crystal & space group & system & theory & result \\
\hline
barium platinum antimonide (BaPtSb₂) & P2/m & - & r2SCAN+rVV10 & elastic constant C11 73.2 GPa; elastic constant C12 49.0 GPa; elastic constant C13 34.8 GPa; elastic constant C22 164 GPa; elastic constant C23 28.5 GPa; elastic constant C33 55.4 GPa \\
Pb3Bi24ThTe12Se12S4 & Cm & - & r2SCAN+rVV10 & volume per atom 32 Å^3/atom \\
orthorhombic FeAlO₃ & - & T = 600 K & r2SCAN+U & 50% thermal conductivity accumulation frequency at 100 nm grain size 96 cm⁻¹; 90% thermal conductivity accumulation frequency at 100 nm grain size 251 cm⁻¹ \\
Ti-Cd compound Ti₂Cd & I4/mmm & - & BEEF-vdW & ΔH_f 0.0 eV/atom \\
Zn5S4Te & I-4 & - & Stillinger-Weber (force field) & volume per atom 22 Å^3/atom \\
calcium molybdenum nitride (Ca₂MoN₃) & P1̄ & - & DFT-r2SCAN & elastic constant C45 1.7 GPa; elastic constant C46 -4.3 GPa; elastic constant C56 -7.1 GPa \\
ordered Mg₂Sn₀.₅Si₀.₅ & R3̄m & - & DFT-r2SCAN & principal component of the electric field gradient at the tin site 4.05 ×10²¹ V/m²; η of the EFG at Sn 0.00; principal component of the electric field gradient at the silicon site -1.08 ×10²¹ V/m²; η of the EFG at Si 0.00 \\
Mg-Hf-Rh compound MgHf₄Rh₅ & P4/mmm & - & DFT-r2SCAN & volume per atom 17 Å^3/atom \\
Sc₂Se₂S & C2/m & - & DFT-r2SCAN & static relative permittivity 20 \\
Ti-Pd-Zn-Al compound TiPdZnAl & F4̄3m & - & DFT-r2SCAN & unscreened plasma energy of the conduction electrons 4.36 eV; ħω of the lowest plasmon 14.77 eV; solar absorptivity of the opaque material 50 %; fraction of daylight transmitted by a 10-nm-thick film 35 %; average interband ε₂ between 800 and 2500 nm 20 \\
CsEuAsS₃ & P2₁/c & - & r2SCAN+rVV10 shifted to the HSE06 gap & n(589 nm) nearly ⊥ bc 2.43; refractive index n for 589 nm light polarised at 7° to the c axis 2.74; refractive index n_b at 589 nm 2.84 \\
InCr5S8 & P1 & - & DFT-r2SCAN & elastic constant C24 -11.4 GPa; elastic constant C25 -0.3 GPa; elastic constant C26 3.0 GPa; elastic constant C34 -4.2 GPa; elastic constant C35 -1.4 GPa; elastic constant C36 0.3 GPa \\
Ca-Mg-Ag compound Ca₈Mg₂Ag & C2/m & - & DFT-r2SCAN & CIE 1976 lightness 86; a* 1; b* (CIELAB color) 11; C* (CIELAB color) 11 \\
SrAgGaF6 & P-31c & - & DFT-HSE06 & calculated minimum direct band gap 4.59 eV; calculated band gap with SOC 4.47 eV; calculated smallest same-k valence-to-conduction gap with SOC 4.47 eV \\
Mg-Zr-Ni compound Mg₂ZrNi₉ & R3̄m & - & r2SCAN + SOC & zirconium orbital moment m_orb for S ∥ c -0.003 Bohr magnetons \\
Ta-Nb-W compound Ta₃NbW & C2/m & - & DFT-r2SCAN & interband imaginary permittivity ε″ at 0.5 eV 90; interband imaginary permittivity ε″ at 0.75 eV 28; interband imaginary permittivity ε″ at 1 eV 14; interband imaginary permittivity ε″ at 1.25 eV 9.8; interband imaginary permittivity ε″ at 1.5 eV 10; interband imaginary permittivity ε″ at 2 eV 15 \\